Calculated properties

[r²SCAN] half-Heusler LiAlSi: unit cell volume = 206.4 Å³, number of atoms in the cell = 12, volume per atom = 17.20 Å³